Calculated properties

With DFT (r2SCAN), we obtain for a (110)-oriented Cr3 Pt1 surface in Pm-3n (terminated by half a layer of Cr, with Cr and Pt beneath) a μ_loc (topmost Cr atoms) of 3.25 μB.

Calculations on Ag2 Eu1 Sb2 Sr1 in P-3m1 with r2SCAN+rVV10 yield an occupied Sb 5s band center relative to the Fermi level of -10.00 eV, a Sb 5p orbital occupancy per atom of 4.3 and an occupied Sb 5p band center relative to the Fermi level of -2.84 eV.

Calculations on Zn2SnO4 in P4122 with DFT (r2SCAN) yield a combined compliance S11 + S12 (0 K) of 5.07 1/TPa, an elastic compliance S13 at 0 K of -3.03 1/TPa and an elastic compliance S33 at 0 K of 8.25 1/TPa.

With DFT (r2SCAN), we obtain for C1 Nb1 Ti1 in P3m1 a mean atomic volume of 14 Å³/atom.

With r2SCAN+rVV10, we obtain for Fm-3m LiF(100) on Pnma SrSnO3(010) a work of separation of 1.22 J m-2, a shortest distance across the interface of 2.00 Å and an interface dipole of -0.818 eV.

With DFT (r2SCAN), we obtain for Nb1 Pd8 W1 in P4/m a mean density of states in a window of roughly ±0.2 eV centred on EF of 0.650 states/eV per atom.

Calculations on Ce on Zn's site in ZnBe3Se4 in P-43m (in the growth that favours it most) with r2SCAN with HSE06 band edges yield a formation energy (EF = Eg/2) of 3.35 eV.

With r2SCAN+U, we obtain for Co1 Np1 O6 Pt1 in P-31c a Co-site μ_spin magnitude (incl. SOC) of 2.61 μB, a Np-site μ_spin magnitude (incl. SOC) of 1.06 μB and a net μ_spin (SOC) of 3.93 μB per formula unit.

Calculations on C1 Ga1 Nb2 in R-3m with DFT (r2SCAN) yield an unscreened Drude plasma energy of 4.93 eV, a first (lowest) plasmon energy of 18.30 eV, a solar absorptivity of the opaque material of 43 %, a luminous transmittance T_lum for a 10 nm thin film of 25 %, a width of the energy range where the principal components of Re ε differ in sign of 0.00 eV and a ⟨ε2^inter⟩ (800–2500 nm) of 35.

With DFT (r2SCAN), we obtain for N4 Os1 Sr2 in P21/m a DOS effective mass md* of the conduction band of 1.3 m0, an effective density of states at the conduction band edge at 300 K of 3.9e+19 cm⁻³, an energy distance from the lowest conduction band to the next of 0.71 eV, a mh of 3.4 m0, a hole DOS effective mass of 5.6 m0 and a VB effective density of states at 300 K of 3.3e+20 cm⁻³.

Calculations on Ba2 S2 Sn1 Te2 in P21/m with r2SCAN+rVV10 yield an average on-site harmonic force constant for barium of 56 N/m, an average on-site harmonic force constant for tin of 208 N/m, an average on-site harmonic force constant for tellurium of 69 N/m and an average on-site harmonic force constant for sulfur of 104 N/m.

With r2SCAN+rVV10, we obtain for As1 In3 S3 in Cm (at 600 K) a median MFP of heat-carrying phonons of 9.5 nm, a median heat-carrier speed of 1.6 km/s and a median phonon scattering time for heat-carrying modes of 6.6 ps.

With r2SCAN+U+rVV10 shifted to the HSE06 gap, we obtain for Cl8 In1 Sn2 Ti1 in P-1 a principal refractive index at 589 nm (26° from a) of 2.10, a refractive index at 589 nm in a direction 11° from the b axis of 2.12 and a 589 nm refractive index for polarization 15° off the c-axis of 2.27.

Calculations on a (100) film of Co3 Ni2 Pt1 (about 11 Å thick (on the ordered crystal's own axes), with Fe for the outermost Ni) with HISS (remark: doubtful: the cells may be in different spin or electronic states, so their differences needn't come from the stated change) yield a net magnetic moment μ of 1.7 μB/atom.

With hybrid DFT (HSE06), we obtain for Br6 Cs1 Sr1 Y1 in P-31c a theoretical electronic band gap of 5.9 eV.

With hybrid DFT (HSE06), we obtain for neutral interstitial N in Hf2 N1 in Pnnm (24-atom cell) a mean density of states in a window of roughly ±0.4 eV centred on EF of 0.298 states/eV per atom.

With r2SCAN+rVV10, we obtain for BaSnO3(100) deposited on InGaAs2(001) [zincblende (100)] a work of separation of 1.45 J m-2, a shortest distance across the interface of 1.85 Å and an interface dipole of 0.181 eV.

Calculations on YSbOSe2 in P4/nmm with r2SCAN+rVV10 yield a mean atomic volume of 22 Å³/atom.

Calculations on a (001)-oriented Mn6 Nb1 V2 surface in Fmmm with DFT (r2SCAN) yield a γ_surf of 1.6 J m-2.

With r2SCAN+rVV10, we obtain for monolayer GaTe on IrO2(110) an ideal work of separation (unrelaxed) of 0.634 J m-2, an interlayer distance of 2.11 Å, a WF of the contact of 5.99 eV and a change in vacuum level upon adsorption of the 2D material of -1.24 eV.

With r2SCAN+U, we obtain for MgMnCm2O6 in P21/c an energy above the ground-state hull of 0.0 meV per atom, a ρ_calc of 9.74 g/cc, a total magnetization of 0.00 μB per formula unit and a heat of formation with spin-orbit effects included of -3.055 eV per atom.

With DFT (r2SCAN), we obtain for As2 Gd1 Mn2 O2 Pu1 in P4mm an orbital-resolved DOS at EF for As 4p (eV⁻¹ per As atom) of 0.009 and an orbital-resolved DOS at EF for O 2p (eV⁻¹ per O atom) of 0.029.

With DFT (r2SCAN), we obtain for the (100) surface of BaCuSn3 in I4mm (9.8 Å film) (remark: doubtful: it includes the strain energy of another functional's geometry) a γ_surf of 0.5 J m-2.

With DFT (r2SCAN), we obtain for a (110)-oriented Co5 Ga1 surface in C2/m (terminated by half a layer of Ga, with Co beneath) a Δz of surface Ga (positive away from the slab center) of -0.09 Å.